DFT results

γ-Li3PS4 by r2SCAN meta-GGA => highest thickness-shear piezoelectric coupling K² 4.5 %, maximum effective transverse piezoelectric coefficient e31,f 0.30 C m⁻², largest piezoelectric energy harvesting (PEH) figure of merit 1.6 GPa
NbP2Se6 in P1 by r2SCAN+rVV10 and HSE06 => highest thickness-shear piezoelectric coupling K² 1.3 %, maximum effective transverse piezoelectric coefficient e31,f 0.28 C m⁻², largest piezoelectric energy harvesting (PEH) figure of merit 0.55 GPa
BaGa4O7 in No. 31 by r2SCAN meta-GGA => highest thickness-shear piezoelectric coupling K² 8.9 %, maximum effective transverse piezoelectric coefficient e31,f 0.59 C m⁻², largest piezoelectric energy harvesting (PEH) figure of merit 3.0 GPa
AgCrP2Se6 in C2 by r2SCAN+rVV10 and PBEsol+U => highest thickness-shear piezoelectric coupling K² 0.1 %, maximum effective transverse piezoelectric coefficient e31,f 0.08 C m⁻², largest piezoelectric energy harvesting (PEH) figure of merit 0.04 GPa
BiCr3(BO3)4 in R32 by r2SCAN+U and HSE06 => highest thickness-shear piezoelectric coupling K² 1.1 %, maximum effective transverse piezoelectric coefficient e31,f 0.48 C m⁻², largest piezoelectric energy harvesting (PEH) figure of merit 2.3 GPa
NaBaIrH6 in No. 216 by r2SCAN meta-GGA => highest thickness-shear piezoelectric coupling K² 19.1 %, maximum effective transverse piezoelectric coefficient e31,f 0.68 C m⁻², largest piezoelectric energy harvesting (PEH) figure of merit 5.2 GPa
ZnMnCr4Se8 in No. 216 by r2SCAN and HSE06 => highest thickness-shear piezoelectric coupling K² 0.0 %, maximum effective transverse piezoelectric coefficient e31,f 0.03 C m⁻², largest piezoelectric energy harvesting (PEH) figure of merit 0.01 GPa
SrBi2Ta2O9 in Cmc21 by r2SCAN+rVV10 and r2SCAN => highest thickness-shear piezoelectric coupling K² 16.9 %, maximum effective transverse piezoelectric coefficient e31,f 1.25 C m⁻², largest piezoelectric energy harvesting (PEH) figure of merit 6.7 GPa
LiI in No. 186 by r2SCAN+rVV10 and r2SCAN => highest thickness-shear piezoelectric coupling K² 6.2 %, maximum effective transverse piezoelectric coefficient e31,f 0.20 C m⁻², largest piezoelectric energy harvesting (PEH) figure of merit 0.88 GPa
Ba2Ca2BiSbS in No. 107 by r2SCAN+rVV10 and r2SCAN => highest thickness-shear piezoelectric coupling K² 0.0 %, maximum effective transverse piezoelectric coefficient e31,f 0.01 C m⁻², largest piezoelectric energy harvesting (PEH) figure of merit 0 GPa
Mg2SeS in No. 156 by r2SCAN meta-GGA => highest thickness-shear piezoelectric coupling K² 7.9 %, maximum effective transverse piezoelectric coefficient e31,f 0.47 C m⁻², largest piezoelectric energy harvesting (PEH) figure of merit 3.4 GPa
KBPO4F in No. 9 by r2SCAN meta-GGA => highest thickness-shear piezoelectric coupling K² 0.8 %, maximum effective transverse piezoelectric coefficient e31,f 0.19 C m⁻², largest piezoelectric energy harvesting (PEH) figure of merit 0.77 GPa
BaAg2TiS4 in I222 by r2SCAN meta-GGA => highest thickness-shear piezoelectric coupling K² 0.8 %, maximum effective transverse piezoelectric coefficient e31,f 0.22 C m⁻², largest piezoelectric energy harvesting (PEH) figure of merit 0.31 GPa
La2MnO2Se2 in No. 36 by r2SCAN and HSE06 => highest thickness-shear piezoelectric coupling K² 2.0 %, maximum effective transverse piezoelectric coefficient e31,f 0.41 C m⁻², largest piezoelectric energy harvesting (PEH) figure of merit 1.1 GPa
In2SiTe in No. 122 by r2SCAN+rVV10 and r2SCAN => highest thickness-shear piezoelectric coupling K² 0.7 %, maximum effective transverse piezoelectric coefficient e31,f 0.18 C m⁻², largest piezoelectric energy harvesting (PEH) figure of merit 0.25 GPa
Nb2FePtSn2 in No. 122 by r2SCAN meta-GGA => highest thickness-shear piezoelectric coupling K² 13.0 %, maximum effective transverse piezoelectric coefficient e31,f 2.59 C m⁻², largest piezoelectric energy harvesting (PEH) figure of merit 18.3 GPa
cubic Cu3B7O13Br boracite by r2SCAN and HSE06 => highest thickness-shear piezoelectric coupling K² 0.9 %, maximum effective transverse piezoelectric coefficient e31,f 0.62 C m⁻², largest piezoelectric energy harvesting (PEH) figure of merit 1.2 GPa
In3PS3 in No. 31 by r2SCAN+rVV10 and r2SCAN => highest thickness-shear piezoelectric coupling K² 8.0 %, maximum effective transverse piezoelectric coefficient e31,f 0.35 C m⁻², largest piezoelectric energy harvesting (PEH) figure of merit 1.5 GPa
Rb2Se2 in No. 189 by r2SCAN+rVV10 and r2SCAN => highest thickness-shear piezoelectric coupling K² 0.3 %, maximum effective transverse piezoelectric coefficient e31,f 0.05 C m⁻², largest piezoelectric energy harvesting (PEH) figure of merit 0.05 GPa
Sr2MgBiP in No. 36 by r2SCAN+rVV10 and r2SCAN => highest thickness-shear piezoelectric coupling K² 5.7 %, maximum effective transverse piezoelectric coefficient e31,f 0.60 C m⁻², largest piezoelectric energy harvesting (PEH) figure of merit 2.4 GPa
MgBeTe2 in No. 122 by r2SCAN+rVV10 and r2SCAN => highest thickness-shear piezoelectric coupling K² 0.1 %, maximum effective transverse piezoelectric coefficient e31,f 0.08 C m⁻², largest piezoelectric energy harvesting (PEH) figure of merit 0.1 GPa
Cd7ZnTe8 in No. 216 by r2SCAN+rVV10 and r2SCAN => highest thickness-shear piezoelectric coupling K² 0.3 %, maximum effective transverse piezoelectric coefficient e31,f 0.08 C m⁻², largest piezoelectric energy harvesting (PEH) figure of merit 0.1 GPa
BaCrAsO6 in No. 149 by r2SCAN+U and HSE06 => highest thickness-shear piezoelectric coupling K² 0.0 %, maximum effective transverse piezoelectric coefficient e31,f 0.09 C m⁻², largest piezoelectric energy harvesting (PEH) figure of merit 0.06 GPa
CdS in No. 160 by r2SCAN+rVV10 and r2SCAN => highest thickness-shear piezoelectric coupling K² 6.5 %, maximum effective transverse piezoelectric coefficient e31,f 0.50 C m⁻², largest piezoelectric energy harvesting (PEH) figure of merit 3.0 GPa